Computed values

DFT (r2SCAN) gives Ta₃ZrCa₃N₈ (R3̄m) a Re(ε) at 633 nm of 6.8 and an imaginary part of the relative permittivity at 633 nm of 0.38.
DFT (r2SCAN) gives PtCa₂Ge₃ (Fmmm) a Re(ε) at 633 nm of 12 and an imaginary part of the relative permittivity at 633 nm of 12.
r2SCAN+rVV10 gives IrTa₂Te₆ (C2/m) a Re(ε) at 633 nm of 4.8 and an imaginary part of the relative permittivity at 633 nm of 7.0.
DFT (r2SCAN) predicts that CaY3Zn4 (P4/mmm) has a Re(ε) at 633 nm of 1.8 and an imaginary part of the relative permittivity at 633 nm of 16.
DFT (r2SCAN) gives AuNiS₂ (P6₃/mmc) a Re(ε) at 633 nm of 7.8 and an imaginary part of the relative permittivity at 633 nm of 8.7.
DFT (r2SCAN) gives In₅Cu₂Ba (Immm) a Re(ε) at 633 nm of -15 and an imaginary part of the relative permittivity at 633 nm of 29.
DFT (r2SCAN) predicts that Al₄Pt₃RhLa₂ (P4̄m2) has a Re(ε) at 633 nm of -4.7 and an imaginary part of the relative permittivity at 633 nm of 14.
DFT (r2SCAN) gives OsHfAs (P6̄2m) a Re(ε) at 633 nm of 12 and an imaginary part of the relative permittivity at 633 nm of 18.
DFT (r2SCAN) gives Y₃CaSi₈ (P4̄m2) a Re(ε) at 633 nm of -4.5 and an imaginary part of the relative permittivity at 633 nm of 21.
DFT (r2SCAN) gives Rh₂AgSe₄ (Fd3̄m) a Re(ε) at 633 nm of 8.3 and an imaginary part of the relative permittivity at 633 nm of 12.
DFT (r2SCAN) predicts that Heusler AlCrFe₂ has a Re(ε) at 633 nm of 1.5 and an imaginary part of the relative permittivity at 633 nm of 26.
DFT (r2SCAN) predicts that Hf4RhN2 (Cmcm) has a Re(ε) at 633 nm of -2.3 and an imaginary part of the relative permittivity at 633 nm of 14.
DFT (r2SCAN) predicts that InAu₆Sc (C2/m) has a Re(ε) at 633 nm of -11 and an imaginary part of the relative permittivity at 633 nm of 25.
DFT (r2SCAN) gives Y2Rh4GaSi3 (P-4m2) a Re(ε) at 633 nm of -2.3 and an imaginary part of the relative permittivity at 633 nm of 12.
DFT (r2SCAN) gives SrNi2Cu3 (P6/mmm) a Re(ε) at 633 nm of -4.5 and an imaginary part of the relative permittivity at 633 nm of 14.
DFT (r2SCAN) predicts that Pd₁₂Zr₃Sc (P4/mmm) has a Re(ε) at 633 nm of 34 and an imaginary part of the relative permittivity at 633 nm of 40.